Computed values

crystal & space group & functional & remark & electronic thermal conductivity by Wiedemann Franz at 300 K [W/(m K)] & bulk over shear modulus & longitudinal sound speed [km/s] & transverse sound speed [km/s] & mean sound speed [km/s] & Debye temperature [K] & minimum lattice thermal conductivity [W/(m K)] \\
\hline
orthorhombic strontium rhodium boride Sr2Rh5B4 & Fmmm & r²SCAN & metallic, and in good metals electrons carry most of the heat & 16 & 1.86 & 5.97 & 3.34 & 3.72 & 457 & 1.2 \\
tetragonal magnesium indium nitride Mg6In2N & P4/mmm & r²SCAN & metallic, and in good metals electrons carry most of the heat & 56 & 1.62 & 5.28 & 3.07 & 3.41 & 380 & 0.89 \\